DFT results

CdAsP [I2$_1$2$_1$2$_1$, #24], temperature: 600, bands: hse06, carriers: electrons, doping: 19 / phonons at Γ and the response to a field (r²SCAN+rVV10) / static permittivity, as AMSET was given it 15.4 / polar phonon's effective energy 16 meV
LaY$_3$Rh$_3$PtSbTe$_3$ [Amm2, #38], temperature: 600, bands: hse06, carriers: holes, doping: 19 / phonons at Γ and the response to a field (r²SCAN) / static permittivity, as AMSET was given it 20.8 / polar phonon's effective energy 20 meV
ZnAlAsSe [R3m, #160] / phonons at Γ and the response to a field (r²SCAN) / static permittivity, as AMSET was given it 10.0 / polar phonon's effective energy 35 meV
LuZnGaO$_4$ (lutetium zinc gallium oxide) [P2/m, #10], temperature: 600, bands: hse06, carriers: holes, doping: 19 / phonons at Γ and the response to a field (r²SCAN) / static permittivity, as AMSET was given it 13.3 / polar phonon's effective energy 67 meV